Simulation summary

With an estimate of the branch point (r²SCAN+rVV10), we obtain for InGa₂N₃ (space group No. 8) a charge neutrality level above the VBM of 1.47 eV.